## SrPdF6 (space group #148)
r2SCAN meta-GGA results
electron Frohlich coupling: 8.86
hole Frohlich coupling: 9.45
mean longitudinal polar phonon: 36 meV

## GaN channel with an amorphous Ti0.9Ba0.1O1.9 dielectric
r2SCAN with hybrid band edges results
remark: a learned potential made the glass
hole barrier: 0.814 eV

## Ge3O4 (space group Pbam), +2.25% shear strain between [100] and [010]
r2SCAN meta-GGA results
energy relative to the unstrained cell: 1.230 meV/atom
shear stress: 1.244 GPa

## Sr3CoScO6 (space group #167)
HSE06 hybrid DFT results
calculated band gap: 4.6 eV

## SnHg2STe2 (space group #44)
DFT (PBEsol) results
formation energy: -0.2 eV per atom

## FeNiSbAs (space group #11), double counting: fixed, bands: r2scan, kelvin: 600
r2SCAN+DMFT at 600 K with a fixed double counting, paramagnetic results
paramagnet's gap by DMFT: 0.0 eV
paramagnet's largest lasting local moment along one axis by DMFT: 0.75 μB
largest instantaneous local moment along one axis by DMFT: 1.90 μB

## Lu3Ru2Ni (space group #123)
PET-OMat-S (machine-learned potential) results
shear modulus (Hill average): 50.49 GPa
Young's modulus (Hill average): 131.9 GPa
elastic constant C11: 218.6 GPa
elastic constant C12: 62.43 GPa
elastic constant C13: 65.73 GPa
elastic constant C33: 198.3 GPa

## ordered Cu2Te2.5S0.5 (space group #59)
r2SCAN meta-GGA results
bulk modulus: 60 GPa

## MgNb2O6 (magnesium niobate) (space group #14), 300 K
r2SCAN meta-GGA results
median free path (heat carriers): 25 nm
median speed (heat carriers): 3.3 km/s
median lifetime (heat carriers): 6.3 ps

## Zr2S (space group #194)
r2SCAN+SOC results
volume: 20 Å³ per atom

## Ba2MgRhO6 (space group #225)
r2SCAN shifted to the HSE06 gap results
direct absorption at 589 nm: 39 per μm
efficiency of an ideal solar cell 0.5 μm thick by direct absorption: 22.3 %

## ordered K1.5Na0.5ThO3 (space group #15)
r2SCAN meta-GGA results
elastic constant (C46): 4.1 GPa

## cubic yttrium oxide, V(Y)–Ca(Y) pair
HSE06 hybrid DFT results
remark: the host may rearrange around Ca_Y–v_Y(0)
binding energy (positive if they attract) (between neutral defects): 0.88 eV

## ScPt2Si (space group #63), hole transport
r2SCAN with spin–orbit coupling results
remark: The undoped crystal's own electrons and holes change the coefficient by 10 μV/K or more up to 10²¹ per cm³ at 300 K, up to 10²¹ at 600 K and up to 10²¹ at 900 K, and the second set's often at heavier doping and lower temperature too. Those values hang on the overlap, and on giving electrons and holes the same relaxation time
Seebeck coefficient at 300 K (doping 1e+18 per cm³): 4 μV/K
Seebeck coefficient at 300 K (doping 1e+19 per cm³): 4 μV/K
Seebeck coefficient at 300 K (doping 1e+20 per cm³): 4 μV/K
Seebeck coefficient at 300 K (doping 1e+21 per cm³): 3 μV/K

## CsTiO6I (space group P312)
r2SCAN+D3(BJ) results
lowest optical phonon at the zone centre (negative if imaginary): 58.69 cm⁻¹
mean electronic relative permittivity: 3.332
long-wavelength refractive index (mean over directions): 1.825
birefringence (extraordinary less ordinary index): -0.333

## ordered InAs0.75P0.25 (space group #25)
HSE06 with spin–orbit coupling results
undoped Seebeck coefficient (a, 600 K): -366 μV/K
undoped Seebeck coefficient (a, 900 K): -232 μV/K
undoped Seebeck coefficient (c, 600 K): -394 μV/K
undoped Seebeck coefficient (c, 900 K): -251 μV/K

## MnP3O9 (manganese(III) metaphosphate) (space group #56)
r2SCAN+U results
nearest neighbours (P–O): 1.48 Å
nearest neighbours (Mn–O): 1.90 Å

## ordered CaIn2.5Ga0.5 (space group #139)
r2SCAN meta-GGA results
interband ε2 (0.5 eV): 65
interband ε2 (0.75 eV): 45
interband ε2 (1 eV): 64
interband ε2 (1.25 eV): 44
interband ε2 (1.5 eV): 31
interband ε2 (2 eV): 14

## CeBiNpN2 (space group #107)
r2SCAN meta-GGA results
electrons per atom (filled shells, Bi 6p): 3.5
band centre from the Fermi level (filled shells, Bi 6p): -1.71 eV
electrons per atom (filled shells, Np 6d): 1.9
band centre from the Fermi level (filled shells, Np 6d): -3.45 eV
electrons per atom (filled shells, Np 5f): 3.8
band centre from the Fermi level (filled shells, Np 5f): -1.39 eV

## MgHgO2 (space group R-3m), Li on Mg's site, in equilibrium with the phases into which the crystal would decompose
r2SCAN with HSE06 band edges results
remark: further charges may be stable
formation energy with Fermi level at valence band top (charge 0): 2.34 eV
formation energy with Fermi level at valence band top (charge -1): 3.10 eV

## BaTmPuO6 (space group #163)
r2SCAN meta-GGA results
formation energy: -3.1 eV per atom

## ordered Cs1.5K0.5CuCl3 (space group #164)
r2SCAN+rVV10 results
volume: 38 Å³ per atom

## K2PbHgS4 (space group #121)
r2SCAN+rVV10 results
calculated band gap: 1.6 eV

## ordered Na0.5Li1.5RuO3 (space group #12)
r2SCAN meta-GGA results
quadrupole coupling size (Ru): 61.2 MHz
highest NQR line (Ru): 18.1 MHz

## Dy2RuB6(100) surface (space group #55), terminated by B over B (out of DyB) and B
r2SCAN meta-GGA results
work function: 4.7 eV

## a-Sn0.5In0.25Zn0.25Ox
r2SCAN+rVV10 results
remark: a learned potential made the glass; this method failed its lab check; its conductivities tend to be low
Allen-Feldman thermal conductivity (100 K): 0.443 W/(m K)
Allen-Feldman thermal conductivity (150 K): 0.581 W/(m K)
Allen-Feldman thermal conductivity (200 K): 0.676 W/(m K)
Allen-Feldman thermal conductivity (250 K): 0.742 W/(m K)
Allen-Feldman thermal conductivity (400 K): 0.845 W/(m K)
Allen-Feldman thermal conductivity (500 K): 0.875 W/(m K)

## In(101) grown on fcc Co(111)
r2SCAN+rVV10 results
work of separation: 2.50 J/m²
shortest distance across: 2.56 Å
contact potential: -1.17 eV

## Mg2Zn2S3Te (space group Amm2), at 2 GPa
PET-OMat-S (machine-learned potential) results
lowest optical phonon at the zone centre (negative if imaginary): 43.89 cm⁻¹

## La3MgAlS7 (space group #173)
r2SCAN meta-GGA results
rms displacement at 298 K (S, c): 0.096 Å
rms displacement at 298 K (S, perpendicular to c): 0.092 Å

## Sr2Pd9Sn4 (space group #164)
r2SCAN meta-GGA results
resistivity times mean free path along worst axis: 27.6 ×10⁻¹⁶ Ω m²

## CdB2PbO6 (space group #148)
M06-SX results
calculated band gap: 3.4 eV

## V2Ru2Ga (space group #63)
MS-PBEl results
calculated band gap: 0.0 eV